Computed values

1. Al3P2Sb in #119, +0.8% equibiaxial strain in (001): PBEsol (remark: doubtful) lattice thermal conductivity κL along c at 300 K 13.88 W/m-K
2. AlBAs2 in R3m: PBEsol (remark: doubtful) lattice thermal conductivity κL along c at 300 K 47.36 W/m-K
3. AlGaP2 in #115: PBEsol (remark: doubtful) lattice thermal conductivity κL along c at 300 K 37.88 W/m-K
4. delafossite CuAlO2 in R-3m, -1% biaxial strain in the (0001) plane: PBEsol (remark: doubtful) lattice thermal conductivity κL along c at 300 K 78.52 W/m-K [lab value: unstrained CuAlO2 (delafossite, R-3m): thermal conductivity = 3.5 W/(m K) (298 K, bulk material)]
5. CdCl2 in #166: PBE+D3(BJ) (remark: doubtful) lattice thermal conductivity κL along c at 300 K 0.766 W/m-K
6. 3R-CuGaO2, +1% equibiaxial strain in (0001): PBEsol (remark: doubtful) lattice thermal conductivity κL along c at 300 K 37.36 W/m-K